Calculated properties

Crystal & Symmetry & Functional & Remark & Result \\
\hline
YNiSi & P-6m2, No. 187 & r²SCAN & doubtful: it relaxed to a cell whose proportions differ from the given one's by over 8% & unit cell volume 54.58 Å³; number of formula units Z 1 \\
Au & P6/mmm & rSCAN & - & conventional cell volume 19.13 Å³; number of atoms in the cell 1; volume per atom 19.13 Å³ \\
Ba2ZrTiO6 & Fm-3m, No. 225 & r²SCAN & - & unit-cell volume (40 atoms) 549.5 Å³; volume per atom 13.74 Å³ \\
PbS & P6_3/mmc, No. 194 & GGA-PBEsol & - & unit cell volume 103.9 Å³; number of atoms in the cell 4 \\